formula, symmetry, system, theory, result
hexagonal BaYSi4N7, P63mc, -, r2SCAN, Ba phonon band center 116 cm-1; Y phonon band center 197 cm-1; Si phonon band center 508 cm-1; N phonon band center 600 cm-1
BaMg5Si3, Cmcm, -, r2SCAN, rms displacement of Si along the a axis at 298 K 0.095 Å; r.m.s. amplitude of vibration of silicon parallel to the b axis at 298 K 0.110 Å; u_rms of Si along c at 298 K 0.096 Å
triclinic C14H4S12, P-1, -, r²SCAN+rVV10, density-of-states mass of conduction electrons 3.5 m_e; Nc at 300 K 1.7e+20 per cm³; spacing of the two lowest CBs 0.24 eV; effective hole mass 2.1 m_e; mdh* 4.6 m_e; effective density of states for holes at T = 300 K 2.4e+20 per cm³
tetragonal Cu2InGaSe4, I-42m, -, r2SCAN, root-mean-square displacement of Cu along one axis at 298 K 0.133 Å; root-mean-square displacement of In along one axis at 298 K 0.107 Å; root-mean-square displacement of Ga along one axis at 298 K 0.100 Å; root-mean-square displacement of Se along one axis at 298 K 0.099 Å
triclinic TiNbSbO6(001) surface, P-1, "terminated by a half layer of Sb, with 2 O beneath", r2SCAN, "surface relaxation Δz of the outer Sb atoms (relative to the slab center, outward positive) -0.70 Å"
monoclinic Sr3Ag2Bi4, C2/m, -, r²SCAN+rVV10, elastic stiffness constant C46 7.8 GPa
tetragonal HfZr2In, P4/mmm, -, r2SCAN, average Bader volume of Hf 21.4 Å3; average Bader volume of Zr 19.5 Å3; average Bader volume of In 27.7 Å3
tetragonal Zr2Al, I4/mcm, uniaxially strained by +1.5% along [100], PBEsol, V/N 20.5 Å³ per atom
tetragonal Co3Si5, I4/m, -, r2SCAN, ΔHf -0.40 eV/atom
tetragonal MgHfRhIn, P4mm, -, r2SCAN, total spin magnetic moment with spin-orbit coupling 0.16 μB per formula unit
Rb2Zn(SeO3)2, R-3m, -, r2SCAN, average Bader volume of Rb 23.2 Å3; average Bader volume of Zn 9.3 Å3; average Bader volume of Se 13.9 Å3; average Bader volume of O 15.2 Å3
monoclinic Y4TeSSe4, Cm, -, HSE06, mean bond length at the S site for 4-fold coordination 2.753 Å; mean bond length at the Te site for 4-fold coordination 3.079 Å